Simulation summary

technetium(IV) iodide (TcI4) (#13); r²SCAN+rVV10; energy above hull: 0.0 meV/atom; cohesive energy: 2.71 eV/atom; density: 5.55 g/cm³; formation energy with spin-orbit coupling: -0.208 eV/atom
Sr2InSbO6 (#12); DFT (r2SCAN); elastic constant (C11): 265 GPa; elastic constant (C12): 84.6 GPa; elastic constant (C13): 113 GPa; elastic constant (C22): 261 GPa; elastic constant (C23): 101 GPa; elastic constant (C33): 265 GPa
C12H24CdN10O10 (P-1); r²SCAN+rVV10; elastic constant (C24): -4.1 GPa; elastic constant (C25): 2.0 GPa; elastic constant (C26): -12.1 GPa; elastic constant (C34): -12.8 GPa; elastic constant (C35): 5.3 GPa; elastic constant (C36): -7.5 GPa
R-3 Ba2BiSbO6(10-14) on F-43m HfPdSn(110); r²SCAN+rVV10 with HSE06 band edges; valence offset (film less substrate): -2.08 eV
MgB7(001) on top of cubic ZnS(110); r²SCAN+rVV10; work of separation: 1.66 J/m²; shortest distance across: 1.89 Å; interface dipole: -0.183 eV
CaPdCd2 (#62); DFT (r2SCAN); interband ε2 (0.5 eV): 91; interband ε2 (0.75 eV): 55; interband ε2 (1 eV): 32; interband ε2 (1.25 eV): 21; interband ε2 (1.5 eV): 15; interband ε2 (2 eV): 11
CeBr3F (Pmma); r²SCAN+rVV10 shifted to the HSE06 gap; refractive index at long wavelengths: 2.45; electronic permittivity: 6.00; refractive index at 589 nm: 3.09; birefringence at long wavelengths: 0.405; birefringence at 589 nm: 1.120; onset of direct absorption at 1 per μm: 1.64 eV
YSc2HfAs4 (#10); DFT (r2SCAN); plasma frequency: 4.03 eV; rms Fermi velocity: 7.70 ×10⁵ m/s; resistivity times mean free path: 23.5 ×10⁻¹⁶ Ω m²; lowest plasma frequency: 4.00 eV; highest plasma frequency: 4.06 eV; resistivity times mean free path along best axis: 23.2 ×10⁻¹⁶ Ω m²
Sc5MnRh6 (#71); DFT (r2SCAN); log moment slope with log volume: 0.52; hydrostatic bulk modulus: 153 GPa
Sr2Pd3ZnGa4 (#115); DFT (r2SCAN); permittivity at 633 nm (ε1): -11; permittivity at 633 nm (ε2): 12
P-6m2 WC(11-20) on Fdd2 Ag2O3(010); r²SCAN+rVV10 with HSE06 band edges (remark: this method failed a lab check: a barrier's change between two metals on one substrate); electron barrier: 0.31 eV; hole barrier: 1.40 eV
SnSb2Te4 (#160); r²SCAN+rVV10; net moment: 0.00 μB per atom
Pt2Ga2O7 (#227); DFT (r2SCAN); shear modulus: 102 GPa; Young's modulus: 265 GPa; Poisson ratio: 0.30; density: 9.44 g/cm³; hydrostatic bulk modulus: 225 GPa; universal anisotropy index: 0.86
PtPdAgAl (#99); PET-OMat-S (machine-learned potential); energy of formation: -0.63 eV per atom
BiZnO3 (P-1); hybrid DFT (HSE06); calculated least direct gap: 2.31 eV; calculated band gap with spin-orbit coupling: 2.16 eV; calculated least direct gap with spin-orbit coupling: 2.30 eV
Ta10Ga6B (#162); DFT (r2SCAN); electrons per atom (filled shells, Ta 5d): 4.0; band centre from the Fermi level (filled shells, Ta 5d): -2.29 eV; electrons per atom (filled shells, Ga 4s): 1.0; band centre from the Fermi level (filled shells, Ga 4s): -7.24 eV; electrons per atom (filled shells, Ga 4p): 2.4; band centre from the Fermi level (filled shells, Ga 4p): -3.04 eV